Computed values

Q: What does harmonic phonons (r2SCAN+U+rVV10, with PBEsol+U's Born charges) give for vivianite-type Ni$_3$(PO$_4$)$_2$·8H$_2$O?
A: The softest zone-centre optic mode frequency (r²SCAN+U, negative when imaginary) is 88 1/cm, the highest Γ-point phonon frequency without LO-TO splitting (r2SCAN+U) is 3506 1/cm, the r2SCAN+U frequency of the lowest cell-doubling zone-boundary phonon (imaginary modes listed as negative) is 56 1/cm, the largest imaginary phonon frequency (r2SCAN+U, reported as negative, 0 if none) is 0 1/cm, the upper limit of the r²SCAN+U phonon spectrum is 3536 1/cm and the r²SCAN+U mean phonon frequency ⟨ω⟩ is 995 1/cm.

Q: What does a fit to the RPA's screening (on r2SCAN's bands) give for ordered Ba$_{0.5}$Sr$_{1.5}$ScGaO$_5$ in Ama2?
A: The inverse screening length μ is 1.35 Å⁻¹.

Task: estimate the DFT-PBEsol result for Ca-site Lu in V$_2$CaO$_5$ in P2$_1$/m (1 of 4 replaced) (remark: doubtful: it relaxed to a cell whose proportions differ from the given one's by over 8%).
Answer: net spin magnetic moment per cell 0.003 Bohr magnetons and maximum spin magnetic moment on a single atom 0.880 Bohr magnetons

Q: What does DFT-r2SCAN give for SnGaPd$_6$Sr$_2$ in C2/m?
A: The V$_{zz}$(Sr) is 0.71 ×10²¹ V/m², the η of the EFG at Sr is 0.86, the magnitude of the Sr quadrupole coupling constant is 5.23 MHz, the max. NQR freq. (Sr) is 0.816 MHz, the V$_{zz}$(Ga) is -13.0 ×10²¹ V/m² and the η of the EFG at Ga is 0.04.

Q: What does DFT-r2SCAN give for NaBaP3O9·3H2O in P-1?
A: The 45 component of the elastic stiffness tensor in Voigt notation is 1.8 GPa, the 46 component of the elastic stiffness tensor in Voigt notation is -1.8 GPa and the 56 component of the elastic stiffness tensor in Voigt notation is 1.0 GPa.

Task: estimate the r2SCAN+rVV10 result for RbGaCl4 in Pnma.
Answer: calculated smallest valence-to-conduction band separation at the same k-point 5.16 eV

Q: What does r2SCAN+rVV10 give for PtRbCsTe$_2$ in Imm2?
A: The mean atomic volume is 36 Å³/atom.

Q: What does PET-OMAD-S (machine-learned potential) give for CaIn2Te4 in Cccm?
A: The polycrystalline shear modulus in the Voigt-Reuss-Hill approximation is 12.98 GPa, the E$_{VRH}$ is 33.48 GPa, the ν (Hill average) is 0.290, the polycrystalline longitudinal sound velocity is 2.790 km s⁻¹, the speed of sound (shear waves, polycrystal) is 1.518 km s⁻¹ and the θ$_D$ from elastic constants is 157.4 K.

Task: estimate the DFT-r2SCAN result for SnB$_{12}$H$_{12}$ in C2/c.
Answer: effective electron mass at 12° to the c direction 0.56 m₀, electron eff. mass (12° off the (100) normal) 4.3 m₀ and electron mass parallel to the b-axis 11 m₀

Q: What does r2SCAN+rVV10 give for U$_2$CeTl$_3$Te$_6$ in C2/m?
A: The mean Tl Bader volume is 32.6 Å³, the mean Ce Bader volume is 23.1 Å³, the mean U Bader volume is 24.6 Å³ and the mean Te Bader volume is 43.9 Å³.

Q: What does DFT-PBEsol give for ordered Sc$_{0.2}$In$_{0.4}$Al$_{0.2}$Ga$_{0.2}$N in Cm?
A: The calculated direct band gap is 1.358 eV.

Q: What does DFT-HSE06 give for CsLaO2 in R-3m?
A: The calculated band-gap energy is 4.0 eV.

Task: estimate the DFT-r2SCAN result for NdCeLi$_2$O$_2$Te$_2$ in P4mm.
Answer: DOS effective mass m$_d$* of the conduction band 7.0 m₀, electron effective density of states (Nc) at 300 K 4.6e+20 cm^-3, ΔE to next CB (same spin) 0.00 eV, hole DOS mass m$_{dh}$ 17 m₀, valence-band effective DOS at 300 K 1.7e+21 cm^-3 and spacing between the uppermost valence band and the next one of like spin 0.01 eV

Task: estimate the r2SCAN+U result for Zn2Fe3VO8 in C2/m.
Answer: r.m.s. amplitude of vibration of zinc parallel to the a axis at 298 K 0.074 Å, u$_{rms}$(Zn) along b at 298 K 0.075 Å, rms displacement of Zn along c at 298 K 0.073 Å, r.m.s. amplitude of vibration of iron parallel to the a axis at 298 K 0.076 Å, u$_{rms}$(Fe) along b at 298 K 0.068 Å and rms displacement of Fe along c at 298 K 0.071 Å

Task: estimate the DFT-r2SCAN result for AgPt$_2$PdBa$_6$ in R3.
Answer: heat of formation -0.5 eV per atom

Task: estimate the DFT-r2SCAN result for SnMg$_3$S$_4$ in P4/mmm.
Answer: unit-cell edge length a 3.837 Å, c-axis lattice parameter 10.69 Å, volumetric mass density 3.376 g cm⁻³ and average nearest-neighbor distance ⟨d$_{NN}$⟩ 2.589 Å

Task: estimate the DFT-r2SCAN result for Zn$_8$PdSc$_3$ in R3m.
Answer: mean Sc Bader volume 11.9 Å³, mean Pd Bader volume 21.3 Å³ and mean Zn Bader volume 16.5 Å³

Task: estimate the PBEsol+U result for ferric orthophosphate in Cmcm.
Answer: frequency ω of the strongest infrared-active mode 870 1/cm, absolute infrared intensity of the most intense band 1636 km/mol, IR intensity summed over all modes 6858 km/mol and highest polar longitudinal optical phonon frequency 1138 1/cm

Q: What does DFT-r2SCAN give for Ta$_2$HfC$_3$ in Immm?
A: The plasma frequency along the a axis is 6.9 eV, the plasma energy ħω_p in the b direction is 7.3 eV and the c-axis plasma frequency is 6.2 eV.

Task: estimate the DFT-PBEsol result for AgMg$_5$Ba$_6$ in Cmmm.
Answer: calculated band-gap energy 0.0 eV

Task: estimate the DFT-r2SCAN result for NiFeYGe$_2$ in I$\bar{4}$m2.
Answer: V$_{zz}$(Y) -2.71 ×10²¹ V/m², η of the EFG at Y 0.04, V$_{zz}$(Fe) 1.93 ×10²¹ V/m², η of the EFG at Fe 0.11, V$_{zz}$(Ni) 0.80 ×10²¹ V/m² and η of the EFG at Ni 0.21

Task: estimate the r2SCAN+rVV10 result for Cu$_3$TaSe$_4$(110) [P$\bar{4}$3m] on top of AlGaAs$_2$(112) [P$\bar{4}$m2] [zincblende (110)].
Answer: ideal work of separation 0.826 J m⁻², minimum distance across the interface d$_{min}$ 2.31 Å and interfacial dipole energy -0.480 eV

Q: What does SevenNet-0 (machine-learned potential) give for Pd$_2$Co$_7$Y$_3$ in R$\bar{3}$m?
A: The polycrystalline shear modulus in the Voigt-Reuss-Hill approximation is 37.79 GPa, the E$_{VRH}$ is 102.3 GPa, the single-crystal elastic constant C11 is 175.0 GPa, the single-crystal elastic constant C12 is 99.19 GPa, the single-crystal elastic constant C13 is 80.43 GPa and the single-crystal elastic constant C33 is 182.7 GPa.

Task: estimate the DFT (LDA) result for TiRu$_2$Ta in Fm$\bar{3}$m.
Answer: DOS near E$_F$ (about ±0.2 eV) 0.912 states/eV per atom and average electron speed at the Fermi level 3.362 10⁵ m/s

Task: estimate the DFT-r2SCAN result for chalcopyrite lithium gallium ditelluride in I$\bar{4}$2d.
Answer: NLO coefficient d$_{powder}$ 40.9 pm/V, largest second-harmonic generation d coefficient for all-parallel polarisations 55.8 pm/V and Miller δ 0.225 pm/V

Task: estimate the DFT-r2SCAN result for BaV2O6 in C2/m.
Answer: mean atomic volume 14 Å³/atom

Task: estimate the r2SCAN+rVV10 with HSE06 band edges result for As-site O in Ba$_3$Si$_2$As$_4$ in C2/c (8f site at (0.24, 0.43, 0.25)).
Answer: donor level (+1/0) above E$_v$ 1.31 eV and donor level (+1/0) below E$_c$ 0.02 eV

Q: What does DFT-r2SCAN give for Au$_6$BaSb$_4$ in P$\bar{6}$?
A: The mean Ba Bader volume is 27.2 Å³, the mean Au Bader volume is 24.2 Å³ and the mean Sb Bader volume is 24.1 Å³.

Task: estimate the evGW0@r2SCAN result for BeHg3S4 in I-42m (+1% biaxial strain in the (001) plane).
Answer: calculated direct band gap 1.373 eV

Q: What does PBEsol+SOC give for Au$_5$Pu in P6/mmm?
A: The calculated band-gap energy is 0.0 eV.

Task: estimate the r2SCAN+rVV10 with HSE06 band edges result for S on the Cd site in ordered Mg$_{0.2}$Cd$_{0.8}$S in R3m (3a position with (x, y, z) = (0, 0, 0.4)).
Answer: double donor level (+2/+1) above E$_v$ 0.14 eV, double donor level (+2/+1) below E$_c$ 2.25 eV, donor level (+1/0) above E$_v$ 0.60 eV, donor level (+1/0) below E$_c$ 1.79 eV, transition level (0/-2) above E$_v$ 1.61 eV and transition level (0/-2) below E$_c$ 0.78 eV

Task: estimate the TASK result for strontium dioxide in Pna2$_1$.
Answer: calculated band-gap energy 4.9 eV